First-principles data

* KZrF5 (space group P-1): PBE0 electronic permittivity 2.24, lowest optical vibration at Γ 43 cm⁻¹, highest vibration at Γ, with the longitudinal shift 635 cm⁻¹
* Hf2Ru3Sb2 (space group R3m): DFT-r2SCAN electronic permittivity 23.0, ionic permittivity 19.2, refractive index 4.79, birefringence 0.093, reflectance below the gap 0.429, electronic polarisability 26.6 Å³ per formula unit
* NH4V(HPO3)2 (space group Cmc2_1): DFT-HSE06 electronic permittivity 2.78, refractive index 1.67, birefringence 0.140, reflectance below the gap 0.063, electronic polarisability 13.6 Å³ per formula unit
* Ca(HSeO3)2·H2O (space group P-1): DFT-HSE06 electronic permittivity 2.74, refractive index 1.65, birefringence 0.068, reflectance below the gap 0.061, electronic polarisability 14.4 Å³ per formula unit
* AgMgP2O7 (space group C2): DFT-HSE06 electronic permittivity 3.67, refractive index 1.92, birefringence 0.379, reflectance below the gap 0.099, electronic polarisability 14.1 Å³ per formula unit
* NH4Fe(HCO2)Cl2 (space group C2/c): r²SCAN+U+rVV10 and HSE06 (remark: has imaginary modes) electronic permittivity 2.68, ionic permittivity 3.15, refractive index 1.64, birefringence 0.147, reflectance below the gap 0.058, electronic polarisability 12.2 Å³ per formula unit
* La2MgFeO6 (space group C2/m): DFT-HSE06 electronic permittivity 5.13, refractive index 2.26, birefringence 0.222, reflectance below the gap 0.150, electronic polarisability 16.5 Å³ per formula unit
* SrAg(SeO3)2 (space group C2/c): DFT-HSE06 electronic permittivity 3.65, refractive index 1.91, birefringence 0.457, reflectance below the gap 0.098, electronic polarisability 18.4 Å³ per formula unit
* Ag2Bi2O2SeS (space group P4mm): DFT-r2SCAN electronic permittivity 10.4, refractive index 3.22, birefringence 0.176, reflectance below the gap 0.277, electronic polarisability 26.7 Å³ per formula unit, highest polar longitudinal frequency 494 cm-1
* Ga4AsP3 (space group P-43m): DFT-r2SCAN electronic permittivity 9.82, ionic permittivity 2.02, refractive index 3.13, birefringence 0.000, reflectance below the gap 0.266, electronic polarisability 29.7 Å³ per formula unit
* Y4MgMn3O12 (space group P-1): r²SCAN+U and HSE06 electronic permittivity 5.03, ionic permittivity 12.5, refractive index 2.24, birefringence 0.093, reflectance below the gap 0.147, electronic polarisability 30.4 Å³ per formula unit
* bismuth orthosilicate (Bi4Si3O12) (space group I-43d): DFT-r2SCAN electronic permittivity 3.93, lowest optical vibration at Γ 54 cm⁻¹, highest vibration at Γ, with the longitudinal shift 994 cm⁻¹
* Ag2ZrF7 (space group C2/c): DFT-HSE06 electronic permittivity 5.51, refractive index 2.35, birefringence 1.574, reflectance below the gap 0.162, electronic polarisability 17.2 Å³ per formula unit
* Ag2PdCr2S6 (space group C2/m): r²SCAN and HSE06 electronic permittivity 8.20, ionic permittivity 1.56, refractive index 2.86, birefringence 0.511, reflectance below the gap 0.233, electronic polarisability 37.9 Å³ per formula unit
* potassium plumbite (K2PbO2) (space group P-1): DFT-HSE06 electronic permittivity 3.38, refractive index 1.84, birefringence 0.100, reflectance below the gap 0.087, electronic polarisability 11.9 Å³ per formula unit
* Rb2PtH6 (space group Fm-3m): DFT-r2SCAN electronic permittivity 2.61, ionic permittivity 2.52, refractive index 1.62, birefringence 0.000, reflectance below the gap 0.055, electronic polarisability 12.8 Å³ per formula unit
* BaCdTi2O6 (space group Fm-3m): DFT-HSE06 electronic permittivity 5.76, lowest optical vibration at Γ -226 cm⁻¹, highest vibration at Γ, with the longitudinal shift 839 cm⁻¹
* YAg(SO4)2 (space group P2_1/m): DFT-HSE06 electronic permittivity 2.74, refractive index 1.66, birefringence 0.054, reflectance below the gap 0.061, electronic polarisability 14.0 Å³ per formula unit
* Y2As4O9 (space group P-1): DFT-r2SCAN electronic permittivity 3.83, ionic permittivity 7.92, refractive index 1.96, birefringence 0.082, reflectance below the gap 0.105, electronic polarisability 25.7 Å³ per formula unit
* CaY3Ti4O12 (space group P1): DFT-HSE06 electronic permittivity 4.95, refractive index 2.23, birefringence 0.069, reflectance below the gap 0.144, electronic polarisability 31.4 Å³ per formula unit
* PdGaF6 (space group P-1): DFT-HSE06 electronic permittivity 2.84, refractive index 1.69, birefringence 0.065, reflectance below the gap 0.065, electronic polarisability 8.75 Å³ per formula unit
* Ca3Co2O6 (space group C2/c): DFT-HSE06 electronic permittivity 4.70, refractive index 2.17, birefringence 0.370, reflectance below the gap 0.136, electronic polarisability 16.2 Å³ per formula unit
* YCuSe2 (space group P3m1): DFT-r2SCAN electronic permittivity 8.57, ionic permittivity 6.35, refractive index 2.93, birefringence 0.059, reflectance below the gap 0.241, electronic polarisability 15.8 Å³ per formula unit
* BaZnOTe (space group P6_3mc): DFT-HSE06 electronic permittivity 5.27, refractive index 2.30, birefringence 0.282, reflectance below the gap 0.154, electronic polarisability 14.3 Å³ per formula unit
* SrPtF6 (space group R-3m): DFT-r2SCAN (remark: has imaginary modes) electronic permittivity 2.71, refractive index 1.65, birefringence 0.104, reflectance below the gap 0.060, electronic polarisability 9.22 Å³ per formula unit, highest polar longitudinal frequency 623 cm-1
* CsZnBP2O8 (space group P-1): DFT-r2SCAN electronic permittivity 2.46, ionic permittivity 3.75, refractive index 1.57, birefringence 0.017, reflectance below the gap 0.049, electronic polarisability 14.7 Å³ per formula unit
* Ba4Zr3TiO12 (space group P4/mmm): DFT-HSE06 electronic permittivity 4.49, refractive index 2.12, birefringence 0.005, reflectance below the gap 0.129, electronic polarisability 36.9 Å³ per formula unit
* Rb2PdTe2 (space group Immm): DFT-HSE06 electronic permittivity 6.42, refractive index 2.53, birefringence 1.214, reflectance below the gap 0.188, electronic polarisability 26.6 Å³ per formula unit
* Sr3O2(AsO4) (space group Cmc2_1): r²SCAN and HSE06 electronic permittivity 4.79, ionic permittivity 5.48, refractive index 2.19, birefringence 1.305, reflectance below the gap 0.139, electronic polarisability 22.2 Å³ per formula unit
* Ruddlesden-Popper Sr2HfO4 (space group I4/mmm): DFT-r2SCAN electronic permittivity 3.80, ionic permittivity 62.5, refractive index 1.95, birefringence 0.022, reflectance below the gap 0.103, electronic polarisability 12.3 Å³ per formula unit
* scandium(III) selenide (Sc2Se3) (space group Fddd): DFT-r2SCAN electronic permittivity 8.39, ionic permittivity 13.0, refractive index 2.90, birefringence 0.044, reflectance below the gap 0.237, electronic polarisability 20.6 Å³ per formula unit
* FeOSe (space group P2_1/c): r²SCAN+U and HSE06 electronic permittivity 7.19, ionic permittivity 6.74, refractive index 2.68, birefringence 0.311, reflectance below the gap 0.209, electronic polarisability 7.29 Å³ per formula unit